Computed values

With r²SCAN, we obtain for a configurationally random alloy of V3Se2Te2 (space group C2/m) a ΔE_mix of 27.6 meV atom⁻¹, a regular solution parameter Ω of 0.193 eV per shared site, a net spin magnetic moment per atom of 0.00 μB/atom, a ρ of 6.14 g/cm³ and a deviation from Vegard's law, (V − V_Vegard)/V_Vegard of 0.0 %.
With r2SCAN+U, we obtain for Bi2NiPtO8 (space group P2/m) a ρ of 9.13 g/cm³.
With r2SCAN+rVV10, we obtain for TaMoN(001) on KMgF3(100) (remark: this method failed a lab check: work of separation) a work of separation (WoS) of 0.628 J/m2.
With r²SCAN, we obtain for GeZrSnO6 (space group Cm) a conduction-band effective mass of 0.44 m_e.
With r2SCAN+rVV10, we obtain for LaAlTe2 (space group Pm) a shortest Al–Te bond length of 2.68 Å and a shortest La–Al bond length of 3.28 Å.
With r²SCAN, we obtain for orthorhombic antimony(III) oxide (space group Pccn) a net magnetic moment μ of 0.0 μB/atom.
With r2SCAN and HSE06, we obtain for Sr3CuPtO6 (space group C2/c) a highest polar longitudinal optical phonon frequency of 632 1/cm.
Calculations on Zn4CoMnGe3Te9 (space group Cm) with r²SCAN yield a net magnetic moment μ of 0.0 μB/atom.